Calculated properties

crystal  symmetry  method  remark  result
intermetallic Ra4Ba  No. 87  DFT (r2SCAN)  -  unit-cell volume (10 atoms) 709.4 Å³; volume per atom 70.94 Å³
Co2GeNi2Pd2Si2  No. 6  DFT (r2SCAN)  doubtful: a missing or small moment may come from starting with too little spin, or none  unit-cell volume 110.1 Å³; number of atoms in the cell 9; volume per atom 12.23 Å³
ErSF  Pnma  DFT-PBE  -  unit-cell volume 233.3 Å³; number of atoms in the cell 12
intermetallic HfPdGa2  No. 62  DFT (r2SCAN)  -  unit-cell volume (16 atoms) 261.4 Å³
intermetallic TaOs2Al  No. 225  MACE-MPA-0 (machine-learned potential)  -  unit-cell volume 238.9 Å³; number of formula units Z 4
tin disulfide (SnS2)  No. 14  DFT-PBEsol  -  unit-cell volume (36 atoms) 998.4 Å³
La3O3Sb  No. 12  r2SCANh  -  unit-cell volume 620.2 Å³; number of atoms in the cell 28; volume per atom 22.15 Å³
MgCd2Zn2O5  R3m  MACE-MPA-0 (machine-learned potential)  -  unit-cell volume (hexagonal axes) 423.1 Å³; number of formula units Z 3
mercury phosphide HgP4  No. 14  r2SCAN+rVV10  -  unit-cell volume (Z = 2) 212.4 Å³
calcium ruthenium aluminum boride Ca2Ru2Al2B  No. 139  DFT (r2SCAN)  -  unit-cell volume 272.2 Å³; number of atoms in the cell 14
GeO8Zr3  No. 215  DFT-PBEsol  -  unit-cell volume (12 atoms) 128.5 Å³
calcium iron zirconium oxide CaFe2ZrO6  No. 155  DFT-PBEsol  -  unit-cell volume (hexagonal axes) 306.7 Å³; number of atoms in the cell 30; volume per atom 10.22 Å³
Gd3CNH2  No. 164  r2SCAN+rVV10  -  unit-cell volume (14 atoms) 208.2 Å³
copper hydride (CuH)  No. 225  DFT (r2SCAN)  -  unit-cell volume (Z = 4) 57.56 Å³
GePtO4  P2/m  r2SCAN-L  -  unit-cell volume 61.85 Å³; number of formula units Z 1; volume per atom 10.31 Å³
intermetallic Pt2Ni3Cu  No. 123  hybrid DFT (HSE06)  doubtful  unit-cell volume (Z = 1) 78.30 Å³
A15 Mo3Ga  Pm-3n  MACE-MPA-0 (machine-learned potential)  -  unit-cell volume 122.9 Å³; number of atoms in the cell 8; volume per atom 15.36 Å³
F2HP  No. 36  r2SCAN+rVV10  -  unit-cell volume 230.7 Å³; number of atoms in the cell 16
Zr2C  P-3m1  DFT-PBEsol  -  unit-cell volume 50.48 Å³; number of atoms in the cell 3; volume per atom 16.83 Å³
cadmium zinc tin antimonide CdZnSn2Sb4  No. 5  MACE-MPA-0 (machine-learned potential)  -  unit-cell volume 545.0 Å³; number of formula units Z 2
zirconium palladium carbide Zr2PdC  No. 63  DFT-PBEsol  -  unit-cell volume (Z = 4) 249.9 Å³; volume per atom 15.62 Å³
intermetallic Mg2ScPb  No. 123  DFT (r2SCAN)  -  unit-cell volume (Z = 1) 90.03 Å³; volume per atom 22.51 Å³
Al2BNP2  No. 8  DFT-PBEsol  -  unit-cell volume (12 atoms) 166.1 Å³
O5SbTa  No. 107  PET-OMAD-S (machine-learned potential)  -  unit-cell volume 258.5 Å³; number of atoms in the cell 14